DFT results

Within DFT-HSE06, AgRbSn2O3 in R-3m is found to have a conventional cell volume (hexagonal axes) of 433.5 Å³ and a number of formula units Z of 3. Within PET-OMAD-S (machine-learned potential), Hg3S4Zn in No. 8 is found to have a unit cell volume of 377.9 Å³, a number of formula units Z of 2 and a volume per atom of 23.62 Å³. Within DFT-PBEsol, GeMg2O4 in No. 74 is found to have a unit cell volume (28 atoms) of 291.3 Å³. Within HSEsol, SeTe2Th in No. 11 is found to have a cell volume V (8 atoms) of 264.6 Å³. Within r2SCAN+D3(BJ), NbSeTe in R3m is found to have a unit cell volume (hexagonal axes) of 219.8 Å³ and a number of formula units Z of 3. Within r2SCAN+U, Cl6MnTc in No. 148 is found to have a unit cell volume (hexagonal axes) of 544.3 Å³ and a number of formula units Z of 3. orthorhombic NiGe in Pnma was studied in PET-OMAD-S (machine-learned potential), where its unit cell volume equals 104.8 Å³, its number of atoms in the cell equals 8 and its volume per atom equals 13.10 Å³. InB3N2P2 in Pm was studied in GFN1-xTB (tight binding) (remark: doubtful: it relaxed to a cell whose proportions differ from the given one's by over 8%), where its unit cell volume (8 atoms) equals 115.1 Å³ and its volume per atom equals 14.39 Å³.